Simulation summary

| Formula | Space group | Theory | Remark | Result |
|---|---|---|---|---|
| At2 Zr1 | P6₃/mmc | HSE06+D3 | - | cell volume V (6 atoms) 183.7 Å³ |
| Al1 Ca1 Cu2 | R3̄m | r2SCAN meta-GGA | - | cell volume V (hexagonal axes, 36 atoms) 610.2 Å³ |
| Ag1 O4 Se1 Tl1 | I4̄ | r2SCAN meta-GGA | - | volume of the unit cell (Z = 2) 261.7 Å³ |
| NaSrAs | F-43m | SCAN | - | cell volume V (12 atoms) 372.2 Å³ |
| Sn2HfSiO8 | Cmmm | PET-OMAD-S (machine-learned potential) | - | volume of the unit cell (24 atoms) 265.1 Å³; volume per atom 11.05 Å³ |
| Gd2B3C2 | Cmmm | CHGNet 0.3.0 (machine-learned potential) | - | unit cell volume (14 atoms) 173.1 Å³ |
| Ac2 Be2 O7 Si1 | P4̄2₁m | r2SCAN meta-GGA | - | volume of the unit cell 302.6 Å³; number of atoms in the cell 24; volume per atom 12.61 Å³ |
| cubic Ag₂O | Pn3̄m | r2SCAN meta-GGA | - | unit cell volume (6 atoms) 107.3 Å³ |
| Cu6 Ni5 | C2/m | SevenNet-0 (machine-learned potential) | - | unit cell volume (22 atoms) 249.0 Å³ |
| Al5 Ga4 Yb3 | P4/mmm | r2SCAN meta-GGA | - | unit cell volume 220.8 Å³; number of formula units Z 1; volume per atom 18.40 Å³ |
| Hf1 Mo7 | Im3̄m | r2SCAN meta-GGA | - | unit-cell volume (16 atoms) 257.9 Å³ |
| Ag1 Pt1 | P6₃/mmc | DFT (PBEsol) | - | cell volume (Z = 2) 62.53 Å³ |
| Mg2 Se1 Te1 | Pmn2₁ | DFT (PBEsol) | - | cell volume 236.1 Å³; number of formula units Z 2 |
| Pb3Ge7 | I-4m2 | DFT (PBEsol) | - | volume of the unit cell 552.1 Å³; number of atoms in the cell 20; volume per atom 27.60 Å³ |
| O2 Si1 | I4̄ | MACE-MPA-0 (machine-learned potential) | doubtful | volume of the conventional unit cell 397.3 Å³; number of atoms in the cell 24 |
| Li7 Na1 | Im3̄m | HSE06 hybrid DFT | - | volume of the unit cell (16 atoms) 363.0 Å³; volume per atom 22.69 Å³ |
| CdMg6S7 | R3m | r2SCAN meta-GGA | - | unit cell volume (hexagonal axes, 42 atoms) 968.9 Å³ |
| SrSi2 | P63/mmc | DFT-LDA | - | unit-cell volume 130.8 Å³; number of atoms in the cell 6 |
| Ag1 Ca1 O2 | P4/mmm | OFR2 | - | unit-cell volume 52.89 Å³; number of atoms in the cell 4; volume per atom 13.22 Å³ |
| Ga2SnBi2 | I4/mmm | r2SCAN+rVV10 | - | cell volume (10 atoms) 257.5 Å³ |
| zinc-blende CdTe | F-43m | PET-MAD-S 1.6 (machine-learned potential) | - | unit cell volume (8 atoms) 281.6 Å³ |
| Al1 Cd1 Ir1 Ti1 | F4̄3m | vdW-DF-cx | - | unit-cell volume 249.2 Å³; number of atoms in the cell 16 |
| Cs2AgSbI6 | Fm-3m | PET-MAD-S 1.6+D3(BJ) (machine-learned potential) | - | unit cell volume (40 atoms) 1683 Å³ |
| Nb1 Re1 Se4 | Pm | rVV10 | - | volume of the unit cell 129.8 Å³; number of formula units Z 1 |